With PBEsol, we obtain for Cs3Rb3H3BrCl2 [Cm] a volume of the unit cell (Z = 2) of 822.0 Å³.